Computed values

When MnP-type nickel monosilicide (Pnma) is calculated with RPBE, the stiffness matrix element C33 is 218 GPa, the stiffness matrix element C44 is 101 GPa and the stiffness matrix element C66 is 120 GPa.

When tetragonal V5W4Cr (P4/mmm) is calculated with DFT (PBEsol), the stiffness matrix element C33 is 406.9 GPa, the stiffness matrix element C44 is 37.01 GPa, the ν (Hill average) is 0.390, the longitudinal wave velocity of the polycrystalline aggregate is 5.191 km/s, the polycrystalline transverse sound velocity is 2.204 km/s and the Debye temperature from elastic constants is 309.6 K.

We ran DFT (r2SCAN) on tetragonal BaSrGe2N4 (I-4) and found that its stiffness matrix element C33 is 121.4 GPa, its stiffness matrix element C44 is 64.91 GPa, its ν (Hill average) is 0.302, its longitudinal wave velocity of the polycrystalline aggregate is 5.709 km/s, its polycrystalline transverse sound velocity is 3.041 km/s and its Debye temperature from elastic constants is 408.9 K.

When fcc nickel is calculated with revPBE+D3, the stiffness matrix element C33 is 316 GPa, the stiffness matrix element C44 is 159 GPa and the stiffness matrix element C66 is 159 GPa. Experimentally, it has a C44 of 124.7 GPa (fcc).